compound  symmetry  theory  remark  result
KLiCdS2  C2/m  r²SCAN+rVV10  -  volume of the unit cell (Z = 4) 487.2 Å³
As2O3  P42/nmc  r²SCAN+D4  -  unit cell volume (20 atoms) 318.2 Å³; volume per atom 15.91 Å³
tin monosulfide  Cmc2_1  r²SCAN+rVV10  -  unit cell volume 197.4 Å³; number of atoms in the cell 8; volume per atom 24.68 Å³
KTlTe2  I4/mcm  DFT (PBE)  -  cell volume V 589.0 Å³; number of formula units Z 4; volume per atom 36.81 Å³
MgHgSi2P4  I-4  r²SCAN0  -  unit-cell volume 330.3 Å³; number of formula units Z 2
tellurium dioxide  P2_12_12_1  DFT (PBE)  doubtful: it relaxed to a cell whose proportions differ from the given one's by over 8%  unit cell volume 188.7 Å³; number of formula units Z 4
CaLa2RuO6  P21/c  DFT (r2SCAN)  -  cell volume 273.6 Å³; number of atoms in the cell 20
CrSi  P213  DFT (LDA)  -  unit-cell volume (Z = 4) 92.44 Å³; volume per atom 11.55 Å³
Rb2SbCl6  Fm-3m  r²SCAN+rVV10  -  volume of the conventional unit cell (Z = 4) 1016 Å³
ordered In0.8Al0.2P0.6Sb0.4  Imm2  DFT (PBEsol)  -  cell volume V 554.0 Å³; number of atoms in the cell 20
Sc2AuAl  P4/mmm  AM05  -  volume of the conventional unit cell 76.42 Å³; number of atoms in the cell 4; volume per atom 19.10 Å³
Li3Mn3SbO8  C2/m  MACE-MPA-0 (machine-learned potential)  -  volume of the conventional unit cell 335.6 Å³; number of formula units Z 2
manganese(IV) selenite  P2_1/c  DFT (r2SCAN)  -  unit cell volume (Z = 2) 251.1 Å³
V10Au2Al6C5  R-3m  DFT (r2SCAN)  -  unit cell volume (hexagonal axes) 859.0 Å³; number of formula units Z 3; volume per atom 12.45 Å³
TaTiMo  P3m1  AM05  -  cell volume (Z = 1) 48.72 Å³
cesium hexafluoroplatinate(IV)  P-3m1  DFT (r2SCAN)  -  cell volume 167.4 Å³; number of formula units Z 1
Au4CuIn5  P3m1  DFT (r2SCAN)  -  conventional cell volume 227.4 Å³; number of atoms in the cell 10
InAl3Se6  Cm  DFT (PBEsol)  -  cell volume 465.6 Å³; number of formula units Z 2; volume per atom 23.28 Å³
TaW3Ir2  Cmmm  DFT (PBEsol)  doubtful: it relaxed to a cell whose proportions differ from the given one's by over 8%  cell volume (Z = 2) 185.6 Å³; volume per atom 15.46 Å³
Ba2CaB2Se4S2  P-1  DFT (r2SCAN)  -  unit cell volume (11 atoms) 291.1 Å³
Sc2Ag3  I4/mmm  r²SCAN-L  -  volume of the unit cell (Z = 2) 194.0 Å³; volume per atom 19.40 Å³
IrNiAg3Pt2  Cm  hybrid DFT (HSE06)  doubtful  volume of the conventional unit cell (14 atoms) 219.1 Å³
BaIr2Si  P4mm  DFT (r2SCAN)  -  unit cell volume 91.08 Å³; number of atoms in the cell 4
Ca2VGeO6  P4/mmm  DFT (PBEsol)  -  volume of the conventional unit cell 106.0 Å³; number of atoms in the cell 10; volume per atom 10.60 Å³